Computed values

Compound & Space group & System & Method & Remark & Result \\
\hline
Ba₂Sb₂O₇ & Imma & - & r²SCAN & - & E_above_hull 19 meV atom⁻¹; cohesive energy (E_coh) 4.88 eV/atom; crystallographic density D_x 6.42 g/cm^3; formation energy per atom including spin-orbit coupling -2.235 eV/atom \\
Ag₄SnP₁₀ & R3m & hole carriers & r2SCAN + SOC & The undoped crystal's own electrons and holes change the coefficient by 10 μV/K or more up to 10²⁰ per cm³ at 300 K, up to 10²⁰ at 600 K and up to 10²⁰ at 900 K, and the second set's often at heavier doping and lower temperature too. Those values, of which some even have their sign reversed, hang on the overlap, and on giving electrons and holes the same relaxation time. r2SCAN can close a real gap. HSE06 gives these bands no gap & peak relaxation-time-normalized power factor at 300 K 2.0 ×10¹⁰ W/(m K² s); peak relaxation-time-normalized power factor at 600 K 8.3 ×10¹⁰ W/(m K² s); peak relaxation-time-normalized power factor at 900 K 16 ×10¹⁰ W/(m K² s) \\